r²SCAN gives amorphous Cu$_{15}$Ta$_{79}$Ti$_6$ (remark: a learned potential made the glass; some cells are partly ordered; not converged) a thermoelectric power (TEP) at 300 K of 3.1 μV K⁻¹.